compound & space group & expt. & theory & result \\
\hline
CsFeCoAs2 & P4/nmm & - & r2SCAN meta-GGA & D_calc 5.84 g cm⁻³; ΔE vs. competing phases 47 meV/atom; cohesive energy of the solid 3.53 eV/atom; density of states at the Fermi energy 0.31 per eV per atom \\
ordered Cs0.8K0.2Br & R-3m & - & r²SCAN+rVV10 & D_calc 4.32 g cm⁻³; ΔE vs. competing phases 22 meV/atom; cohesive energy of the solid 3.17 eV/atom \\
Sr4Cr2W2O11 & I4/mmm & - & r2SCAN meta-GGA & D_calc 6.83 g cm⁻³; cohesive energy of the solid 5.90 eV/atom; density of states at the Fermi energy 0.20 per eV per atom \\
LaOSeTl & P-3m1 & - & r2SCAN meta-GGA & D_calc 7.10 g cm⁻³; ΔE vs. competing phases 8 meV/atom; cohesive energy of the solid 5.13 eV/atom \\
BiGaO3 & Cm & - & DFT (PBEsol) & D_calc 8.39 g cm⁻³ \\
ordered Cs0.5Rb0.5Cl & Fm-3m & - & DFT (PBE) & D_calc 3.45 g cm⁻³; ΔE vs. competing phases 63 meV/atom; cohesive energy of the solid 3.02 eV/atom \\
beta-NaO3V & Pnma & density 2.92 g/cm³ (β, metamunirite, calculated from unit cell, X-ray) & r2SCAN meta-GGA & D_calc 2.95 g cm⁻³; ΔE vs. competing phases 10 meV/atom; cohesive energy of the solid 5.35 eV/atom \\
Al & Fmmm & Al (cubic, Fm-3m): density 2.7 g/cm³ (293 K) & DFT (PBEsol) & D_calc 2.456 g cm⁻³; ⟨dNN⟩ 2.676 Å; lattice constant a 3.925 Å; b 3.954 Å; cell length c 9.403 Å; avg. NN distance at the Al site (7 neighbors) 2.780 Å \\